- tetragonal Mg3Ir5Si2 [No. 127]: r2SCAN mean Bader charge (Mg) 1.65 e, mean Bader charge (Ir) -1.65 e, mean Bader charge (Si) 1.66 e
- tetragonal RbNaO [No. 129]: r2SCAN mean Bader charge (Rb) 0.76 e, mean Bader charge (Na) 0.82 e, mean Bader charge (O) -1.58 e
- BaAg2BSe4 [I-42m]: r2SCAN mean Bader charge (Ag) 0.32 e, mean Bader charge (Ba) 1.46 e, mean Bader charge (B) 0.88 e, mean Bader charge (Se) -0.74 e
- monoclinic Y2Sc3Sb2 [No. 12]: r2SCAN+rVV10 mean Bader charge (Y) 1.26 e, mean Bader charge (Sc) 0.68 e, mean Bader charge (Sb) -2.29 e
- rhombohedral CaCoF6 [No. 148]: r2SCAN+U mean Bader charge (Ca) 1.73 e, mean Bader charge (Co) 2.03 e, mean Bader charge (F) -0.63 e
- monoclinic C15H12N2O [No. 4]: r2SCAN+rVV10 mean Bader charge (C) 0.19 e, mean Bader charge (H) 0.08 e, mean Bader charge (O) -1.20 e, mean Bader charge (N) -1.30 e
- tetragonal ordered Fe3Ga0.2Al0.8 [No. 123]: r2SCAN mean Bader charge (Fe) -0.36 e, mean Bader charge (Ga) -0.10 e, mean Bader charge (Al) 1.39 e
- Ni5CuAl6 [Cmmm]: r2SCAN mean Bader charge (Ni) -1.91 e, mean Bader charge (Cu) -1.43 e, mean Bader charge (Al) 1.83 e